At the DFT-PBEsol level, Ag5In3Sb4 in Pmm2 shows a unit cell volume of 272.7 Å³, a number of formula units Z of 1 and a volume per atom of 22.73 Å³. At the PET-OMat-S (machine-learned potential) level, C15 TiCo2 shows a volume of the unit cell (Z = 8) of 293.6 Å³ and a volume per atom of 12.23 Å³. According to r²SCAN+U, LiCr2Re2F15 in P6322 has a cell volume V (40 atoms) of 494.8 Å³. At the MS-PBEl level, AuSnSb in P3m1 shows a unit cell volume of 74.00 Å³ and a number of atoms in the cell of 3. According to DFT-r2SCAN, AlSn2GeC3N in Pm has a unit cell volume of 109.0 Å³ and a number of formula units Z of 1. According to EAM (force field), CoAg in P2/m has a unit-cell volume of 114.3 Å³ and a number of formula units Z of 4. At the DFT-HSE06 level, ZrTi3PdAu in I4/mmm (remark: doubtful: it relaxed to a cell whose proportions differ from the given one's by over 8%) shows a unit cell volume (24 atoms) of 419.8 Å³. According to MACE-MPA-0 (machine-learned potential), GeHf2O6 in C222 has a cell volume (Z = 2) of 399.4 Å³.